{"compound": "HfS2", "space_group": "R-3m", "system": "F on S's site", "method": "DD-RSH-CAM", "(+1/0) thermodynamic transition level above the valence band edge [eV]": 2.01, "(+1/0) thermodynamic transition level below the conduction band edge [eV]": 0.02}